Computed values

When CaY2Ni9 (R3m) is calculated with r²SCAN, the main component V_zz of the EFG tensor at Ca is -0.09 ×10²¹ V/m², the Ca-site field-gradient asymmetry parameter is 0.00, the absolute value of eQV_zz/h at the calcium nucleus is 0.090 MHz and the highest nuclear quadrupole resonance frequency of calcium is 0.019 MHz.
We ran r²SCAN on Cr₃Mn₄Se₈ (R3̄m) and found that its main component V_zz of the EFG tensor at Cr is -1.44 ×10²¹ V/m², its Cr-site field-gradient asymmetry parameter is 0.05, its absolute value of eQV_zz/h at the chromium nucleus is 5.22 MHz and its highest nuclear quadrupole resonance frequency of chromium is 2.61 MHz.
When Ga₂Y₂Te (R3̄m) is calculated with r²SCAN, the main component V_zz of the EFG tensor at Te is 2.58 ×10²¹ V/m² and the Te-site field-gradient asymmetry parameter is 0.00.
We ran r²SCAN+U on MnZnLi₄O₆ (C2) and found that its main component V_zz of the EFG tensor at Zn is 0.78 ×10²¹ V/m², its Zn-site field-gradient asymmetry parameter is 0.10, its absolute value of eQV_zz/h at the zinc nucleus is 2.31 MHz, its highest nuclear quadrupole resonance frequency of zinc is 0.693 MHz, its main component V_zz of the EFG tensor at Mn is -0.35 ×10²¹ V/m² and its Mn-site field-gradient asymmetry parameter is 0.39.
When ZrAlSr₂S₅ (Cmc2₁) is calculated with r²SCAN, the main component V_zz of the EFG tensor at Al is -1.84 ×10²¹ V/m², the Al-site field-gradient asymmetry parameter is 0.78, the absolute value of eQV_zz/h at the aluminum nucleus is 6.51 MHz, the highest nuclear quadrupole resonance frequency of aluminum is 1.79 MHz, the main component V_zz of the EFG tensor at Zr is -2.99 ×10²¹ V/m² and the Zr-site field-gradient asymmetry parameter is 0.25.
We ran r²SCAN on Ag₄SeF₂ (Fdd2) and found that its main component V_zz of the EFG tensor at Se is -14.9 ×10²¹ V/m², its Se-site field-gradient asymmetry parameter is 0.89, its main component V_zz of the EFG tensor at F is -0.87 ×10²¹ V/m² and its F-site field-gradient asymmetry parameter is 0.84.
When Ni₂YbGe (P6₃/mmc) is calculated with r²SCAN, the main component V_zz of the EFG tensor at Ni is 2.65 ×10²¹ V/m², the Ni-site field-gradient asymmetry parameter is 0.00, the absolute value of eQV_zz/h at the nickel nucleus is 10.4 MHz, the highest nuclear quadrupole resonance frequency of nickel is 5.18 MHz, the main component V_zz of the EFG tensor at Ge is 12.1 ×10²¹ V/m² and the Ge-site field-gradient asymmetry parameter is 0.00.
We ran r²SCAN+rVV10 on CdLiFrTe₂ (I4̄m2) and found that its main component V_zz of the EFG tensor at Cd is 1.63 ×10²¹ V/m², its Cd-site field-gradient asymmetry parameter is 0.00, its main component V_zz of the EFG tensor at Te is -21.3 ×10²¹ V/m² and its Te-site field-gradient asymmetry parameter is 0.85.
When Pt₅Sr₂Ge₄ (Fmmm) is calculated with r²SCAN, the main component V_zz of the EFG tensor at Sr is 2.70 ×10²¹ V/m², the Sr-site field-gradient asymmetry parameter is 0.92, the absolute value of eQV_zz/h at the strontium nucleus is 19.9 MHz, the highest nuclear quadrupole resonance frequency of strontium is 3.08 MHz, the main component V_zz of the EFG tensor at Ge is -8.52 ×10²¹ V/m² and the Ge-site field-gradient asymmetry parameter is 0.53.
When ScCsP₂Se₃S₄ (C2) is calculated with r²SCAN+rVV10, the main component V_zz of the EFG tensor at Cs is 4.21 ×10²¹ V/m², the Cs-site field-gradient asymmetry parameter is 0.73, the absolute value of eQV_zz/h at the cesium nucleus is 0.349 MHz, the highest nuclear quadrupole resonance frequency of cesium is 0.071 MHz, the main component V_zz of the EFG tensor at Sc is 0.79 ×10²¹ V/m² and the Sc-site field-gradient asymmetry parameter is 0.73.
We ran r²SCAN on Rh₄NiSc₅ (P4/mmm) and found that its main component V_zz of the EFG tensor at Ni is 1.11 ×10²¹ V/m², its Ni-site field-gradient asymmetry parameter is 0.00, its absolute value of eQV_zz/h at the nickel nucleus is 4.35 MHz and its highest nuclear quadrupole resonance frequency of nickel is 2.17 MHz.
When Cr₂AlTl₃Se₆ (C2/m) is calculated with r²SCAN, the main component V_zz of the EFG tensor at Al is 0.34 ×10²¹ V/m², the Al-site field-gradient asymmetry parameter is 0.21, the absolute value of eQV_zz/h at the aluminum nucleus is 1.19 MHz, the highest nuclear quadrupole resonance frequency of aluminum is 0.355 MHz, the main component V_zz of the EFG tensor at Cr is 0.73 ×10²¹ V/m² and the Cr-site field-gradient asymmetry parameter is 0.04.
When La8As3Te4S (R-3m) is calculated with r²SCAN+rVV10, the main component V_zz of the EFG tensor at As is -0.81 ×10²¹ V/m², the As-site field-gradient asymmetry parameter is 0.96, the absolute value of eQV_zz/h at the arsenic nucleus is 6.09 MHz, the highest nuclear quadrupole resonance frequency of arsenic is 3.48 MHz, the main component V_zz of the EFG tensor at S is 0.27 ×10²¹ V/m² and the S-site field-gradient asymmetry parameter is 0.00.
When BiAlO3 (I4/mcm) is calculated with r²SCAN, the main component V_zz of the EFG tensor at Bi is -19.3 ×10²¹ V/m², the Bi-site field-gradient asymmetry parameter is 0.00, the absolute value of eQV_zz/h at the bismuth nucleus is 197 MHz, the highest nuclear quadrupole resonance frequency of bismuth is 32.8 MHz, the main component V_zz of the EFG tensor at Al is 0.176 ×10²¹ V/m² and the Al-site field-gradient asymmetry parameter is 0.00.
We ran r²SCAN on Al₃AgCe (I4mm) and found that its main component V_zz of the EFG tensor at Ag is -1.08 ×10²¹ V/m² and its Ag-site field-gradient asymmetry parameter is 0.05.
When TiNp₃Na₄S₈ (R3̄m) is calculated with r²SCAN, the main component V_zz of the EFG tensor at Ti is 5.21 ×10²¹ V/m², the Ti-site field-gradient asymmetry parameter is 0.86, the absolute value of eQV_zz/h at the titanium nucleus is 31.1 MHz and the highest nuclear quadrupole resonance frequency of titanium is 6.13 MHz.
We ran r²SCAN on Al₂Ga₂ScSr (P3̄m1) and found that its main component V_zz of the EFG tensor at Sc is -0.04 ×10²¹ V/m², its Sc-site field-gradient asymmetry parameter is 0.00, its absolute value of eQV_zz/h at the scandium nucleus is 0.231 MHz, its highest nuclear quadrupole resonance frequency of scandium is 0.049 MHz, its main component V_zz of the EFG tensor at Ga is 4.93 ×10²¹ V/m² and its Ga-site field-gradient asymmetry parameter is 0.00.
When LiH₂Cl (Amm2) is calculated with r²SCAN+rVV10, the main component V_zz of the EFG tensor at Li is 0.21 ×10²¹ V/m², the Li-site field-gradient asymmetry parameter is 0.08, the absolute value of eQV_zz/h at the lithium nucleus is 0.206 MHz, the highest nuclear quadrupole resonance frequency of lithium is 0.103 MHz, the main component V_zz of the EFG tensor at H is 3.12 ×10²¹ V/m² and the H-site field-gradient asymmetry parameter is 0.05.
We ran r²SCAN on ScMg16Al12 (I-43m) and found that its main component V_zz of the EFG tensor at Sc is 0.00 ×10²¹ V/m², its main component V_zz of the EFG tensor at Al is -0.82 ×10²¹ V/m², its Al-site field-gradient asymmetry parameter is 0.03, its absolute value of eQV_zz/h at the aluminum nucleus is 2.90 MHz and its highest nuclear quadrupole resonance frequency of aluminum is 0.870 MHz.
We ran r²SCAN on NaRu2P2 (I4/mmm) and found that its main component V_zz of the EFG tensor at Na is -0.79 ×10²¹ V/m², its Na-site field-gradient asymmetry parameter is 0.00, its absolute value of eQV_zz/h at the sodium nucleus is 1.98 MHz, its highest nuclear quadrupole resonance frequency of sodium is 0.992 MHz, its main component V_zz of the EFG tensor at Ru is 4.33 ×10²¹ V/m² and its Ru-site field-gradient asymmetry parameter is 0.00.
When Zn₃KCs₄F₁₂ (Im3̄m) is calculated with r²SCAN, the main component V_zz of the EFG tensor at Cs is 7.76 ×10²¹ V/m², the Cs-site field-gradient asymmetry parameter is 0.00, the absolute value of eQV_zz/h at the cesium nucleus is 0.643 MHz, the highest nuclear quadrupole resonance frequency of cesium is 0.138 MHz, the main component V_zz of the EFG tensor at K is 0.00 ×10²¹ V/m² and the main component V_zz of the EFG tensor at Zn is -5.19 ×10²¹ V/m².
We ran r²SCAN+U+rVV10 on Mo₃SeCl₇ (P3m1) and found that its main component V_zz of the EFG tensor at Mo is 1.37 ×10²¹ V/m², its Mo-site field-gradient asymmetry parameter is 0.45, its absolute value of eQV_zz/h at the molybdenum nucleus is 0.727 MHz, its highest nuclear quadrupole resonance frequency of molybdenum is 0.210 MHz, its main component V_zz of the EFG tensor at Se is -7.33 ×10²¹ V/m² and its Se-site field-gradient asymmetry parameter is 0.00.
We ran r²SCAN on Np₃Se₄ (I4̄3d) and found that its main component V_zz of the EFG tensor at Se is 3.34 ×10²¹ V/m² and its Se-site field-gradient asymmetry parameter is 0.36.
We ran r²SCAN+U on Ti₃UBa₄O₁₂ (I4/mmm) and found that its main component V_zz of the EFG tensor at Ba is 6.79 ×10²¹ V/m², its Ba-site field-gradient asymmetry parameter is 0.13, its absolute value of eQV_zz/h at the barium nucleus is 38.8 MHz and its highest nuclear quadrupole resonance frequency of barium is 19.4 MHz.
When Zn₄Pt₁₅Fe (P4/mmm) is calculated with r²SCAN, the main component V_zz of the EFG tensor at Fe is 0.45 ×10²¹ V/m² and the Fe-site field-gradient asymmetry parameter is 0.00.
When CuAu6In2 (P42/mnm) is calculated with r²SCAN, the main component V_zz of the EFG tensor at Cu is -2.05 ×10²¹ V/m², the Cu-site field-gradient asymmetry parameter is 0.43, the absolute value of eQV_zz/h at the copper nucleus is 10.9 MHz, the highest nuclear quadrupole resonance frequency of copper is 5.62 MHz, the main component V_zz of the EFG tensor at In is -2.60 ×10²¹ V/m² and the In-site field-gradient asymmetry parameter is 0.97.
When La2Pt3InSi4 (P-4m2) is calculated with r²SCAN, the main component V_zz of the EFG tensor at La is 4.83 ×10²¹ V/m², the La-site field-gradient asymmetry parameter is 0.74, the absolute value of eQV_zz/h at the lanthanum nucleus is 24.1 MHz, the highest nuclear quadrupole resonance frequency of lanthanum is 4.85 MHz, the main component V_zz of the EFG tensor at In is -11.0 ×10²¹ V/m² and the In-site field-gradient asymmetry parameter is 0.00.
When Cd₅Rh₂ (Pbam) is calculated with r²SCAN, the main component V_zz of the EFG tensor at Rh is -2.87 ×10²¹ V/m² and the Rh-site field-gradient asymmetry parameter is 0.83.
We ran r²SCAN on ZnNiV (Pmmn) and found that its main component V_zz of the EFG tensor at V is 1.43 ×10²¹ V/m², its V-site field-gradient asymmetry parameter is 0.93, its absolute value of eQV_zz/h at the vanadium nucleus is 1.80 MHz, its highest nuclear quadrupole resonance frequency of vanadium is 0.350 MHz, its main component V_zz of the EFG tensor at Zn is -0.58 ×10²¹ V/m² and its Zn-site field-gradient asymmetry parameter is 0.56.
We ran r²SCAN on Sn₃Pd₄Ba₂ (Cmce) and found that its main component V_zz of the EFG tensor at Ba is 6.22 ×10²¹ V/m², its Ba-site field-gradient asymmetry parameter is 0.79, its absolute value of eQV_zz/h at the barium nucleus is 35.5 MHz and its highest nuclear quadrupole resonance frequency of barium is 19.5 MHz.
We ran r²SCAN on SrCaMnS3 (Pnma) and found that its main component V_zz of the EFG tensor at Sr is -3.71 ×10²¹ V/m², its Sr-site field-gradient asymmetry parameter is 0.04, its absolute value of eQV_zz/h at the strontium nucleus is 27.4 MHz, its highest nuclear quadrupole resonance frequency of strontium is 4.56 MHz, its main component V_zz of the EFG tensor at Ca is -0.82 ×10²¹ V/m² and its Ca-site field-gradient asymmetry parameter is 0.80.
We ran r²SCAN on Ag₃Sb (Pmmn) and found that its main component V_zz of the EFG tensor at Sb is 2.73 ×10²¹ V/m², its Sb-site field-gradient asymmetry parameter is 0.05, its absolute value of eQV_zz/h at the antimony nucleus is 35.9 MHz and its highest nuclear quadrupole resonance frequency of antimony is 10.8 MHz.